Sn$_2$Cu$_9$Mg (P-4m2, No. 115) | r2SCAN, quasi-harmonic to first order, at constant pressure, with the electrons' part, if any | C$_p$(300 K) from r2SCAN: 301 J/(mol K)
Fe$_2$CaBa$_3$O$_9$ (P6$_3$/mmc, No. 194) | r2SCAN+U | heat capacity C$_v$ at 50 K: 63 J/(mol K) | heat capacity C$_v$ at 100 K: 142 J/(mol K) | heat capacity C$_v$ at 200 K: 248 J/(mol K) | heat capacity C$_v$ at 298 K: 300 J/(mol K) | heat capacity C$_v$ at 600 K: 351 J/(mol K) | heat capacity C$_v$ at 1000 K: 366 J/(mol K)
molybdenum(III) oxide (Mo2O3) (R-3c, No. 167), (10-11)-oriented surface, 9.7 Å film | PBEsol+DMFT | Sommerfeld coefficient: 8.430 mJ/(mol K²)
SrBaSb$_2$As$_2$ (Pm, No. 6) | r2SCAN+rVV10 | distance to the convex hull: 7 meV atom⁻¹ | E$_{coh}$: 3.57 eV atom⁻¹ | DOS at the Fermi level: 0.29 per eV per atom | γ$_{band}$: 4.02 mJ/(mol K²) | theoretical density: 5.63 g/cc | spin-orbit-corrected formation energy per atom: -0.924 eV atom⁻¹
CuSnIrS4 (Imma) | r²SCAN | entropy of lattice vibrations at 50 K: 16.8 J/(mol K) | entropy of lattice vibrations at 100 K: 56.0 J/(mol K) | entropy of lattice vibrations at 200 K: 133.7 J/(mol K) | entropy of lattice vibrations at 298 K: 191.8 J/(mol K) | entropy of lattice vibrations at 600 K: 306.6 J/(mol K) | entropy of lattice vibrations at 1000 K: 394.1 J/(mol K)
Er3NiGaS7 (P63) | r²SCAN | entropy of lattice vibrations at 50 K: 40 J/(mol K) | entropy of lattice vibrations at 100 K: 120 J/(mol K) | entropy of lattice vibrations at 200 K: 265 J/(mol K) | entropy of lattice vibrations at 298 K: 370 J/(mol K) | entropy of lattice vibrations at 600 K: 569 J/(mol K) | entropy of lattice vibrations at 1000 K: 720 J/(mol K)
In$_4$FeMg (Pmma, No. 51) | r²SCAN | distance to the convex hull: 115 meV atom⁻¹ | E$_{coh}$: 2.60 eV atom⁻¹ | DOS at the Fermi level: 0.34 per eV per atom | γ$_{band}$: 4.74 mJ/(mol K²) | theoretical density: 6.77 g/cc
NiCoAs$_6$ (C2/m, No. 12) | r²SCAN | distance to the convex hull: 22 meV atom⁻¹ | E$_{coh}$: 3.55 eV atom⁻¹ | DOS at the Fermi level: 0.42 per eV per atom | γ$_{band}$: 7.84 mJ/(mol K²) | theoretical density: 6.67 g/cc
Pt$_3$NiY$_2$Ge$_4$ (P-4m2, No. 115) | r²SCAN | distance to the convex hull: 24 meV atom⁻¹ | E$_{coh}$: 5.42 eV atom⁻¹ | DOS at the Fermi level: 0.59 per eV per atom | γ$_{band}$: 13.9 mJ/(mol K²) | theoretical density: 10.33 g/cc | spin-orbit-corrected formation energy per atom: -0.866 eV atom⁻¹
FeHfAs (Pnma, No. 62) | r²SCAN | distance to the convex hull: 103 meV atom⁻¹ | E$_{coh}$: 5.30 eV atom⁻¹ | DOS at the Fermi level: 0.39 per eV per atom | γ$_{band}$: 2.76 mJ/(mol K²) | theoretical density: 11.04 g/cc | spin-orbit-corrected formation energy per atom: -0.664 eV atom⁻¹
MnRhZn4 (Immm) | r²SCAN | distance to the convex hull: 11 meV atom⁻¹ | E$_{coh}$: 2.71 eV atom⁻¹ | DOS at the Fermi level: 0.22 per eV per atom | γ$_{band}$: 3.06 mJ/(mol K²) | theoretical density: 8.45 g/cc
Rh$_2$FeTi$_3$ (P4/mmm, No. 123) | PBEsol+DMFT | Sommerfeld coefficient: 17.532 mJ/(mol K²)
SrCaIrZn (R3m) | r2SCAN+rVV10 | distance to the convex hull: 56 meV atom⁻¹ | E$_{coh}$: 3.67 eV atom⁻¹ | DOS at the Fermi level: 0.77 per eV per atom | γ$_{band}$: 7.24 mJ/(mol K²) | theoretical density: 5.37 g/cc | spin-orbit-corrected formation energy per atom: -0.290 eV atom⁻¹
GaAu$_4$Mg (Cmmm, No. 65) | r²SCAN | distance to the convex hull: 58 meV atom⁻¹ | E$_{coh}$: 3.33 eV atom⁻¹ | DOS at the Fermi level: 0.27 per eV per atom | γ$_{band}$: 3.72 mJ/(mol K²) | theoretical density: 14.23 g/cc | spin-orbit-corrected formation energy per atom: -0.290 eV atom⁻¹
SnVS$_2$Se$_2$ (P-3m1, No. 164) | PBEsol+DMFT | Sommerfeld coefficient: 26.292 mJ/(mol K²)
Ba2Al7Ge (P-4m2) | r²SCAN | distance to the convex hull: 43 meV atom⁻¹ | E$_{coh}$: 3.60 eV atom⁻¹ | DOS at the Fermi level: 0.23 per eV per atom | γ$_{band}$: 5.4 mJ/(mol K²) | theoretical density: 3.77 g/cc
GdThAs2 (R-3m) | r2SCAN+rVV10 | distance to the convex hull: 2 meV atom⁻¹ | E$_{coh}$: 5.89 eV atom⁻¹ | DOS at the Fermi level: 0.38 per eV per atom | γ$_{band}$: 3.60 mJ/(mol K²) | theoretical density: 8.60 g/cc | spin-orbit-corrected formation energy per atom: -1.696 eV atom⁻¹
Bi$_2$Mg$_2$Sr (P-3m1, No. 164) | r²SCAN | lowest optical-branch frequency at the BZ center (negative for an imaginary mode): 56.46 cm^-1 | orientation-averaged linear thermal expansion coefficient α$_L$(300 K): 14.76 ppm/K | CTE perpendicular to c at 300 K: 13.53 ppm/K | linear thermal expansion coefficient parallel to the c axis at 300 K: 17.22 ppm/K | heat-capacity-weighted average of the mode Grüneisen parameters at 300 K: 1.319 | Cp (300 K): 121.90 J/(mol K)
G-phase Co$_{16}$Hf$_6$Si$_7$ | r²SCAN | heat capacity C$_v$ at 50 K: 104 J/(mol K) | heat capacity C$_v$ at 100 K: 328 J/(mol K) | heat capacity C$_v$ at 200 K: 563 J/(mol K) | heat capacity C$_v$ at 298 K: 641 J/(mol K) | heat capacity C$_v$ at 600 K: 702 J/(mol K) | heat capacity C$_v$ at 1000 K: 716 J/(mol K)
AlSc$_3$N (Pm-3m, No. 221) | r²SCAN | distance to the convex hull: 0.0 meV atom⁻¹ | E$_{coh}$: 5.29 eV atom⁻¹ | DOS at the Fermi level: 0.48 per eV per atom | γ$_{band}$: 5.70 mJ/(mol K²) | theoretical density: 3.42 g/cc
silver selenide (Ag2Se) (Pnma, No. 62) | r²SCAN | entropy of lattice vibrations at 50 K: 32.7 J/(mol K) | entropy of lattice vibrations at 100 K: 71.1 J/(mol K) | entropy of lattice vibrations at 200 K: 118.8 J/(mol K) | entropy of lattice vibrations at 298 K: 147.6 J/(mol K) | entropy of lattice vibrations at 600 K: 199.5 J/(mol K) | entropy of lattice vibrations at 1000 K: 237.6 J/(mol K); vs measured: Ag2Se (P212121): standard entropy 150.71 J/(mol K) (298 K)
Ga$_2$Rh$_5$Ca$_2$Si (P4/mbm, No. 127) | r²SCAN | distance to the convex hull: 82 meV atom⁻¹ | E$_{coh}$: 4.87 eV atom⁻¹ | DOS at the Fermi level: 0.26 per eV per atom | γ$_{band}$: 6.0 mJ/(mol K²) | theoretical density: 7.94 g/cc
VAcOSe$_2$ (C2/m, No. 12) | r²SCAN | distance to the convex hull: 16 meV atom⁻¹ | E$_{coh}$: 5.44 eV atom⁻¹ | DOS at the Fermi level: 0.07 per eV per atom | γ$_{band}$: 0.90 mJ/(mol K²) | theoretical density: 7.31 g/cc | spin-orbit-corrected formation energy per atom: -2.221 eV atom⁻¹
ordered Mg$_{0.5}$Zn$_{0.5}$Pt$_3$ (P4/mmm, No. 123) | r²SCAN | distance to the convex hull: 0.0 meV atom⁻¹ | E$_{coh}$: 5.16 eV atom⁻¹ | DOS at the Fermi level: 0.93 per eV per atom | γ$_{band}$: 8.80 mJ/(mol K²) | theoretical density: 17.48 g/cc | spin-orbit-corrected formation energy per atom: -0.467 eV atom⁻¹